First-principles data

| Compound | Space group | Functional | Result |
|---|---|---|---|
| Bi3Sb | R3m | rev-vdW-DF2 | volume 35 Å³ per atom |
| tetragonal Mo₅B₂As | I4/mcm, no. 140 | r²SCAN | field gradient Vzz (B) 0.59 ×10²¹ V/m²; field gradient's asymmetry (B) 0.19; quadrupole coupling size (B) 0.576 MHz; highest NQR line (B) 0.290 MHz; field gradient Vzz (As) 7.26 ×10²¹ V/m²; field gradient's asymmetry (As) 0.00 |